- AgNi(SO4)2 (C2/m): r2SCAN+U principal EFG component V_zz at the Ag site 12.7 ×10²¹ V/m², Ag-site field-gradient asymmetry parameter 0.42, principal EFG component V_zz at the Ni site -1.89 ×10²¹ V/m², Ni-site field-gradient asymmetry parameter 0.57, magnitude of e²qQ/h at the Ni site 7.42 MHz, highest pure quadrupole resonance frequency of nickel 3.90 MHz